First-principles data

[r2SCAN+rVV10] ThSbTe (space group P4/nmm, no. 129): density of states at the Fermi energy = 0.41 per eV per atom
[DFT-r2SCAN] Y3Ru2Ag (space group P4/mmm): density of states at the Fermi energy = 0.46 per eV per atom
[DFT-r2SCAN] intermetallic CaTaRh₂ (space group P4/mmm, no. 123): density of states at the Fermi energy = 0.68 per eV per atom
[DFT-r2SCAN] barium palladium bismuth arsenide BaPd₄BiAs₂ (space group P4/mmm, no. 123): density of states at the Fermi energy = 0.53 per eV per atom
[DFT-r2SCAN] manganese rhodium sulfide Mn₂RhS₄ (space group Imma, no. 74): density of states at the Fermi energy = 0.19 per eV per atom
[DFT-r2SCAN] neodymium cobalt phosphide NdCo₃P₂ (space group Pmmn, no. 59): density of states at the Fermi energy = 0.47 per eV per atom
[DFT-r2SCAN] intermetallic ScCo₆Sn₆ (space group P6/mmm, no. 191): density of states at the Fermi energy = 0.58 per eV per atom
[DFT-r2SCAN] intermetallic La₃Mg₂Ag₄ (space group C2/m, no. 12): density of states at the Fermi energy = 0.60 per eV per atom
[DFT-r2SCAN] lithium ytterbium antimonide LiYbSb (space group Pnma, no. 62): density of states at the Fermi energy = 0.26 per eV per atom
[DFT-r2SCAN] HfNiON (space group P2₁/m, no. 11): density of states at the Fermi energy = 0.25 per eV per atom
[DFT-r2SCAN] Ag4BiP10 (space group R3m): density of states at the Fermi energy = 0.17 per eV per atom
[DFT-r2SCAN] intermetallic Ag₃Au₇Sn₂ (space group P2/m, no. 10): density of states at the Fermi energy = 0.34 per eV per atom